{"formula": "VCu", "sg": "Cmmm", "xc": "r2SCAN", "atomic volume [Å³ per atom]": 12.3}
{"formula": "CsInC₂O₆", "sg": "R-3", "xc": "HSE06", "calculated minimum vertical gap between the valence and conduction bands [eV]": 5.85, "calculated energy gap including spin-orbit interaction [eV]": 5.30}
{"formula": "GeBrF", "sg": "Pnma", "xc": "r2SCAN+rVV10", "bulk modulus B_0 [GPa]": 16}
{"formula": "Pt₂Fe", "sg": "P-62m", "xc": "r2SCAN", "absolute value of the spin moment μ_S at the Fe site (SOC included) [μ_B]": 3.36, "absolute value of the spin moment μ_S at the Pt site (SOC included) [μ_B]": 0.35, "net spin moment μ_S from a spin-orbit calculation [μB per formula unit]": 3.95}
{"formula": "In₃Al₄AsBi₆", "sg": "R3m", "xc": "GAM", "E_form [eV per atom]": 0.39}
{"formula": "Magnéli phase V₈O₁₅", "case": "(1-10) face, top layer half a layer of O, then half a layer of V, 2 O, V, half a layer of O and O", "xc": "r2SCAN", "mean in-plane tensile surface stress [N/m]": -1.1}
{"formula": "Ti5Al2C3", "sg": "R-3m", "case": "+2% uniaxial strain along [11-20]", "xc": "OFR2", "density of states within about 0.2 eV of the Fermi energy [states/eV per atom]": 0.336}
{"formula": "CrCo5As", "sg": "P4/mmm", "xc": "r2SCAN", "absolute value of eQV_zz/h at the arsenic nucleus [MHz]": 43.1, "highest As NQR frequency [MHz]": 21.5}
{"formula": "MoCaF₆", "sg": "R-3", "xc": "r2SCAN+U", "CBM effective mass [m_0]": 19.00}
{"formula": "Au₄CaGe₂", "sg": "C2/m", "xc": "r2SCAN", "average atomic basin volume of calcium from Bader analysis [Å3]": 13.8, "average atomic basin volume of gold from Bader analysis [Å3]": 24.0, "average atomic basin volume of germanium from Bader analysis [Å3]": 17.2}
{"formula": "Y3IrGa3Ge2", "sg": "P-62m", "xc": "r2SCAN", "net magnetization [μB/atom]": 0.00}
{"formula": "RhMnAs", "sg": "P-62m", "xc": "r2SCAN", "second-highest principal plasma energy divided by the highest": 0.87, "solar absorptance of a flat surface [%]": 48, "visible light transmittance of a film 10 nm thick [%]": 25, "plasmonic FOM (−Re ε/Im ε) at 633 nm": 0.00, "reflectivity at 633 nm [%]": 47, "absolute reflectance anisotropy between polarizations at 633 nm [points]": 1}
{"formula": "Al₅P₂AsSb₂", "sg": "Imm2", "case": "(100) face, film thickness 4.1 Å", "xc": "PBEsol+D3", "valence band maximum below the vacuum level [eV]": 5.47}
{"formula": "GdB2", "case": "(11-20) film, about 8 Å thick, with Hf for the outermost Gd", "xc": "PBEsol", "average nearest-neighbor distance [Å]": 2.027, "thickness excluding van der Waals radii [Å]": 6.178, "nearest-neighbor distance between a substituted site and the rest of the film [Å]": 2.573}
{"formula": "Sr3CoNbN4", "sg": "P21/c", "xc": "r2SCAN", "density ρ [g cm⁻³]": 5.06, "E_hull (compound itself excluded from the hull) [meV atom⁻¹]": 112, "energy of cohesion [eV per atom]": 4.91}
{"formula": "crystalline TiW on amorphous ZrO2 with 7 O/nm² between them", "xc": "r2SCAN with HSE06 band edges", "remark": "a learned potential made the glass; doubtful", "p-type Schottky barrier [eV]": 3.832}
{"formula": "AgCrTeO6", "sg": "Cc", "xc": "HSE06", "calculated band gap E_g [eV]": 1.83}
{"formula": "amorphous Si76Zr24 oxynitride with 76% N", "xc": "r2SCAN", "remark": "a learned potential made the glass", "static relative permittivity ε_r": 12.509}
{"formula": "Cs2LiNp3S8", "sg": "P1", "xc": "r2SCAN+rVV10", "CBM effective mass [m_0]": 3.10}
{"formula": "Ni₂Nb₃TaSi₄", "sg": "Cm", "xc": "PET-OMat-S (machine-learned potential)", "atomic volume [Å³ per atom]": 14.4}
{"formula": "Al₂NP", "sg": "P3m1", "case": "+1.6% equibiaxial strain in (11-20), other strain components zero", "xc": "r2SCAN", "E_strain [meV atom⁻¹]": 6.925, "half-trace of the in-plane stress tensor (compression negative) [GPa]": 4.652}
{"formula": "YAlO3", "sg": "Pnma", "case": "(100) surface", "xc": "band alignment in G0W0 (on r2SCAN's bands)", "G0W0 ionization potential of the most stable surface [eV]": 8.62, "E_vac − E_CBM (G0W0, most stable face) [eV]": 0.24}
{"formula": "Zn₃CdTe₄", "sg": "P-43m", "case": "p-type carriers", "xc": "HSE06+SOC", "peak thermoelectric power factor per relaxation time at room temperature [×10¹⁰ W/(m K² s)]": 5.8, "peak thermoelectric power factor per relaxation time at 600 K [×10¹⁰ W/(m K² s)]": 16, "peak thermoelectric power factor per relaxation time at 900 K [×10¹⁰ W/(m K² s)]": 31}
{"formula": "In₂Ba₇Se₆F₈", "sg": "C2/m", "case": "p-type carriers", "xc": "HSE06+SOC", "peak thermoelectric power factor per relaxation time at room temperature [×10¹⁰ W/(m K² s)]": 4.2, "peak thermoelectric power factor per relaxation time at 600 K [×10¹⁰ W/(m K² s)]": 7.0, "peak thermoelectric power factor per relaxation time at 900 K [×10¹⁰ W/(m K² s)]": 10}
{"formula": "Ag3GeF7", "sg": "Cm", "xc": "r2SCAN", "high-frequency relative permittivity": 2.90, "lattice contribution to the static dielectric constant": 7.15, "optical index n": 1.70, "birefringence Δn": 0.121, "sub-bandgap reflectance": 0.068, "electronic polarizability [Å³ per formula unit]": 14.2}
{"formula": "Mg2Cu3Ga4", "sg": "Fmmm", "xc": "r2SCAN", "bare conduction-electron plasma energy E_p [eV]": 5.94, "unscreened plasma energy (minimum over polarisation directions) [eV]": 5.72, "lowest-energy plasmon [eV]": 14.22, "plasmonic FOM (−Re ε/Im ε) at 633 nm": 0.64, "solar absorptance at zero transmittance [%]": 26, "fraction of daylight transmitted by a 10-nm-thick film [%]": 12}
{"formula": "IrHg₂F₆", "sg": "P4₂/mnm", "xc": "r2SCAN+rVV10", "energy of cohesion [eV per atom]": 3.09, "density ρ [g cm⁻³]": 6.67, "E_form (SOC) [eV per atom]": -1.504}
{"formula": "CuNiNb₆", "sg": "Pm-3", "case": "(312) face", "xc": "r2SCAN", "surface energy γ [J/m^2]": 2.42}
{"formula": "TaScP", "sg": "Pnma", "xc": "r2SCAN", "average interband dielectric loss factor ε″ over the 800–2500 nm band": 26}
{"formula": "Cd(CH₄N₂S)₂(SCN)₂", "sg": "P-1", "case": "n-type conduction", "xc": "HSE06+SOC", "thermoelectric power at 600 K and a carrier density of 1e+18 cm⁻³ [uV/K]": -735, "thermoelectric power at 600 K and a carrier density of 1e+19 cm⁻³ [uV/K]": -537, "thermoelectric power at 600 K and a carrier density of 1e+20 cm⁻³ [uV/K]": -340, "thermoelectric power at 600 K and a carrier density of 1e+21 cm⁻³ [uV/K]": -147}
{"formula": "MoW₇Se₁₆", "sg": "P-6m2", "case": "hydrogen at an interstitial site", "xc": "r2SCAN+rVV10 with HSE06 band edges", "(+1/0) donor level above the valence band [eV]": 1.12, "donor ionization energy (+1/0) [eV]": 0.36, "acceptor ionization energy (0/-1) [eV]": 1.37, "(0/-1) acceptor level below the conduction band [eV]": 0.11}
{"formula": "In₄AuPtSr₂", "sg": "Amm2", "xc": "r2SCAN", "bare conduction-electron plasma energy E_p [eV]": 4.34, "unscreened plasma energy (minimum over polarisation directions) [eV]": 3.74, "lowest-energy plasmon [eV]": 10.95, "solar absorptance at zero transmittance [%]": 41, "fraction of daylight transmitted by a 10-nm-thick film [%]": 24, "width of the hyperbolic region [eV]": 0.00}